Computed values

Formula; Space group; Theory; Result
rock-salt SnS; Fm-3m; MACE-MPA-0 (machine-learned potential); volume of the conventional unit cell (8 atoms) 201.1 Å³
Be2Zn3SSe4; R3m; DFT-PBEsol; "volume of the conventional unit cell (hexagonal axes) 585.8 Å³; number of atoms in the cell 30; volume per atom 19.53 Å³"
cesium silver cadmium fluoride (CsAg₂CdF₅); Immm, no. 71; DFT-PBEsol; volume of the conventional unit cell (Z = 2) 312.4 Å³
MoVC2; P-3m1; DFT-PBEsol; "volume of the conventional unit cell (4 atoms) 38.76 Å³; volume per atom 9.691 Å³"
Sn3GeSi3; Cm; PET-OMAD-S (machine-learned potential); "volume of the conventional unit cell (Z = 4) 727.4 Å³; volume per atom 25.98 Å³"
intermetallic TiV₂Mo; Fm3̄m, no. 225; DFT-PBEsol; "volume of the conventional unit cell 227.5 Å³; number of formula units Z 4"
CaLa₃As₃S; P6̄m2, no. 187; DFT-PBEsol; volume of the conventional unit cell (Z = 1) 258.0 Å³
intermetallic LaAl; Pm3̄m, no. 221; GAM; volume of the conventional unit cell (2 atoms) 51.41 Å³
Cs3RhTl4; Cccm; DFT-r2SCAN; "volume of the conventional unit cell 1253 Å³; number of formula units Z 4"
intermetallic Pt₂Cu₂InSn; I4mm, no. 107; vdW-DF2; volume of the conventional unit cell (12 atoms) 231.9 Å³
BiSeCl; P63mc; rev-vdW-DF2; "volume of the conventional unit cell (6 atoms) 178.6 Å³; volume per atom 29.76 Å³"
zirconium copper sulfide (ZrCu₃S₄); P4̄3m, no. 215; MACE-MPA-0 (machine-learned potential); "volume of the conventional unit cell 172.8 Å³; number of atoms in the cell 8"